| Formula | Symmetry | Theory | Result |
|---|---|---|---|
| Ti4CO | I41md | r2SCAN meta-GGA | γ (most stable face and termination) 2.19 J m⁻² |
| SnYLaBaOS | P4/mmm | r2SCAN+rVV10 | γ (most stable face and termination) 0.52 J m⁻²; WF of the most easily formed facet in its most stable termination 1.91 eV |